First-principles data

formula	symmetry	method	m*_DOS (holes, G0W0) [m_e]
ordered InAs0.25P0.75	Amm2	G0W0 from r2SCAN, with spin-orbit coupling where it matters, at 300 K	0.56